{"formula": "rhombohedral KPbSCl", "sg": "No. 160", "xc": "r²SCAN+rVV10", "ab-plane hole mass [m₀]": 1.7, "c-axis hole mass mh,c [m₀]": 3.1}